First-principles data

When the vacancy-oxygen pair (Vac_Ca–O_F) in CaF2 (space group Fm-3m) is calculated with DFT (r2SCAN) (remark: the host may rearrange around O_F–v_Ca(-1); O_F–v_Ca can rearrange into a lower defect), the ε(−1/−2) − Ev is 2.53 eV.

We ran r²SCAN+rVV10 on hexagonal CuAlO2(10-10) deposited on cubic MgAl2O4(100) and found that its shortest distance across the interface is 1.81 Å.